Computed values

PET-OMAD-S (machine-learned potential) predicts that Pb2Si [#44] has a volume of the unit cell (12 atoms) of 397.8 Å³.

EAM (force field) gives CoAg2Cu [#187] a unit cell volume of 58.31 Å³ and a number of formula units Z of 1.

PBEsol predicts that MgYCu2 [#225] has a volume of the conventional unit cell of 282.3 Å³ and a number of formula units Z of 4.

r²SCAN+U gives MgNb7V7AsO32 [#1] a cell volume of 508.8 Å³ and a number of atoms in the cell of 48.

MACE-MPA-0+D3(BJ) (machine-learned potential) gives Al8P7As [Fmm2] a volume of the unit cell of 1307 Å³ and a number of atoms in the cell of 64.

MACE-MPA-0 (machine-learned potential) predicts that cinnabar-phase cadmium telluride has a unit-cell volume (Z = 3) of 193.1 Å³ and a volume per atom of 32.18 Å³.

r²SCAN+rVV10 gives Sc2V3Sb4 [#11] a unit cell volume (Z = 2) of 385.9 Å³.

PBEsol predicts that Zr2Si (dizirconium silicide) [#140] has a volume of the unit cell of 225.9 Å³, a number of formula units Z of 4 and a volume per atom of 18.82 Å³.

r2SCAN gives GeRu3O8 [#71] a cell volume (Z = 2) of 247.7 Å³ and a volume per atom of 10.32 Å³.

HSE06 gives Ti3SnH [#221] a unit cell volume (Z = 1) of 71.52 Å³.

r2SCAN gives Li2NiGa [#216] a volume of the conventional unit cell (16 atoms) of 198.1 Å³.

r2SCAN gives BaFe2N2 [#72] a volume of the unit cell (Z = 4) of 357.0 Å³ and a volume per atom of 17.85 Å³.

PBEsol gives Rb2TaSBr5 [#107] a volume of the conventional unit cell (Z = 2) of 563.6 Å³ and a volume per atom of 31.31 Å³.

r²SCAN+rVV10 gives BaCuSbSe3 [P21/m] a cell volume (Z = 2) of 322.4 Å³.

r2SCAN gives CaYLuO4 [Cmc21] a unit cell volume (28 atoms) of 385.9 Å³ and a volume per atom of 13.78 Å³.

LDA gives CeB4 [P4/mbm] a unit cell volume of 201.2 Å³ and a number of atoms in the cell of 20.

r2SCAN predicts that RbScS2 [#166] has a cell volume V (hexagonal axes) of 292.2 Å³, a number of atoms in the cell of 12 and a volume per atom of 24.35 Å³.

r2SCAN gives NaIrSeS [P3m1] a volume of the unit cell of 77.08 Å³ and a number of atoms in the cell of 4.

r2SCAN gives CrIr2Zn [#123] a cell volume of 54.36 Å³ and a number of atoms in the cell of 4.

HSE06 predicts that Sr2Hg3ZnGa4 [#115] has a unit cell volume (10 atoms) of 232.5 Å³.

PBEsol predicts that NbTa2MoB4 [#38] has a volume of the unit cell of 174.1 Å³ and a number of formula units Z of 2.

r2SCAN gives In4AlAs3Sb2 [Cm] a unit cell volume of 594.3 Å³, a number of formula units Z of 2 and a volume per atom of 29.71 Å³.

r2SCAN gives MgAuAl2 [#63] a conventional cell volume (Z = 4) of 287.0 Å³.

LDA predicts that AlBNAs [P3m1] has a volume of the conventional unit cell (4 atoms) of 48.43 Å³.

MS2 gives rocksalt scandium arsenide [#225] a conventional cell volume of 163.5 Å³ and a number of atoms in the cell of 8.

PBE predicts that cubic perovskite lanthanum aluminum oxide has a volume of the unit cell (Z = 1) of 55.41 Å³ and a volume per atom of 11.08 Å³.

PBE gives Sr3(BO3)P [P63/mmc] a unit cell volume of 310.7 Å³, a number of formula units Z of 2 and a volume per atom of 19.42 Å³.

PBEsol predicts that Ti3AlC2N2 [P3m1] has a unit cell volume (8 atoms) of 89.09 Å³ and a volume per atom of 11.14 Å³.

r2SCAN gives KAlTe2 [P42/m] a volume of the unit cell (8 atoms) of 388.2 Å³ and a volume per atom of 48.52 Å³.

r2SCAN predicts that clinoenstatite-type magnesium metagermanate has a volume of the conventional unit cell of 434.8 Å³ and a number of atoms in the cell of 40.

LDA gives IrCo6Pt [#187] a cell volume V of 88.97 Å³, a number of formula units Z of 1 and a volume per atom of 11.12 Å³.

PBEsol predicts that karrooite (magnesium dititanate) has a volume of the conventional unit cell of 361.6 Å³ and a number of formula units Z of 4.